ZnSr2As2 (Cmc2_1, orthorhombic)
functional: HSE06+SOC
thermoelectric power of the undoped crystal at 600 K: -466 μV/K
thermoelectric power of the undoped crystal at 900 K: -312 μV/K

In4RhMg3 (I4/mmm, tetragonal)
functional: r²SCAN
spectral extent of optical hyperbolicity: 0.00 eV
mean imaginary part of the interband dielectric function from 800 to 2500 nm: 44

CrMn6SnN2 (P4/mmm)
functional: r²SCAN
bulk modulus B: 105 GPa

TaCuAg2Te4 (P-42m, tetragonal)
functional: r2SCAN and r2SCAN+rVV10
highest linear electro-optical (Pockels) coefficient: 0.60 pm/V
maximum n³r: 11.4 pm/V
maximum electro-optic figure of merit n³r/ε (ε along the field): 1.36 pm/V

NbS4 (C2/c), Nb vacancy, in the growth that favours it most
functional: r2SCAN+rVV10 with HSE06 band edges
remark: further charges may be stable; From another starting structure this defect rearranged the whole cell, so a lower form exists, its energies are upper limits, and its levels may be wrong
E_form at the VBM (q = +1): 1.29 eV
E_form at the VBM (q = 0): 1.24 eV
E_form at the VBM (q = -1): 2.00 eV
E_form at the VBM (q = -2): 3.36 eV
E_form at the VBM (q = -3): 5.22 eV

ZnRbAs (P6_3/mmc, hexagonal)
functional: PBEsol
remark: doubtful: the gap is so narrow that the bands may be inverted
directional harmonic mean hole mass ⟨1/m_h*⟩⁻¹: 0.067 m0

magnesium selenite (Pnma, orthorhombic)
functional: r²SCAN
pressure coefficient of the band gap dE_g/dP: -6.9 meV/GPa
calculated change in band gap per unit volumetric strain: 0.64 eV
calculated rate of change of the minimum vertical gap with the natural logarithm of volume: 0.35 eV
bulk modulus (K): 93.2 GPa

HfLa2MgO6 (R-3, rhombohedral), keeping the MgLa2GeO6 lattice
functional: G0W0+BSE
remark: doubtful
E_b (lowest direct exciton): 0.606 eV
first bright exciton energy E_X: 6.525 eV
index of refraction n at a wavelength of 589 nm accounting for electron-hole attraction: 2.113

ferrous oxide (P4_2/mmc, tetragonal)
functional: r2SCANh
calculated minimum direct energy gap: 1.06 eV
crystal density: 5.02 g/cm3
decomposition energy (negative if stable): 104 meV/atom
measured: FeO (Fm-3m): density 5900 kg/m³ (293 K)

SnGa3In6 (R32, rhombohedral)
functional: r²SCAN
density of states at the Fermi energy including spin-orbit interaction: 0.37 per eV per atom

NiCs2H4F10 (P2_1/c, monoclinic)
functional: r2SCAN+U
calculated E_gap: 2.66 eV

ScTi4Se8 (C2)
functional: r²SCAN
single-crystal elastic constant C11: 126 GPa
single-crystal elastic constant C12: 27.7 GPa
single-crystal elastic constant C13: 29.2 GPa
single-crystal elastic constant C22: 120 GPa
single-crystal elastic constant C23: 27.5 GPa
single-crystal elastic constant C33: 80.2 GPa